Calculated properties

RbHgScF6 in P312, +2.4% uniaxial strain along [11-20] / HSE06 hybrid DFT / computed band gap 5.4 eV
Ga$_{2}$TeS$_{2}$ in Cc, monoclinic, vacant tellurium site, in the growth that favours it most / r2SCAN+rVV10 with HSE06 band edges (remark: further charges may be stable) / defect formation energy ΔH$_{D}$,q (q = +2, E$_{F}$ = E$_{V}$) 0.48 eV / defect formation energy ΔH$_{D}$,q (q = +1, E$_{F}$ = E$_{V}$) 1.99 eV / defect formation energy ΔH$_{D}$,q (q = 0, E$_{F}$ = E$_{V}$) 1.99 eV / defect formation energy ΔH$_{D}$,q (q = -1, E$_{F}$ = E$_{V}$) 3.70 eV / defect formation energy ΔH$_{D}$,q (q = -2, E$_{F}$ = E$_{V}$) 5.25 eV / defect formation energy ΔH$_{D}$,q (q = -3, E$_{F}$ = E$_{V}$) 8.12 eV
Rb$_{3}$NaTh$_{2}$S$_{6}$ in C2/m, monoclinic, at 600 K / r2SCAN+rVV10 / lattice thermal conductivity (k$_{L}$) 0.84 W/(m K) / isotopically pure lattice thermal conductivity 0.84 W/(m K) / lattice thermal conductivity at a grain size of 100 nm 0.73 W/(m K) / lattice contribution to the thermal diffusivity 0.60 mm²/s / C$_{V}$ per unit volume 1.40 MJ/(m³ K) / specific-heat-weighted anharmonic phonon linewidth in percent of frequency 6.3
CaMn$_{2}$O$_{4}$ in P$\bar{1}$, triclinic / HSE06 hybrid DFT / computed band gap 3.5 eV
CuNiV$_{4}$O$_{12}$ in C2, monoclinic / r2SCAN+U / elastic constant C$_{11}$ 137 GPa / elastic constant C$_{12}$ 58.9 GPa / elastic constant C$_{13}$ 52.3 GPa / elastic constant C$_{22}$ 103 GPa / elastic constant C$_{23}$ 46.7 GPa / elastic constant C$_{33}$ 117 GPa
Y2TiIr3Ge4 in P-4m2 / r2SCAN meta-GGA / crystal density 10 g/cc
MgCdY$_{6}$Al$_{4}$ in P4/mmm, tetragonal, 1 + 1 superlattice / OFR2 / computed band gap 0.0 eV
BaTa6O16 in Amm2, neutral O vacancy, site 4d at 0 0.19 0.58, O-rich / r2SCAN meta-GGA / ΔE$_{f}$ without atomic relaxation 7.01 eV / change in total magnetization 0.0 Bohr magnetons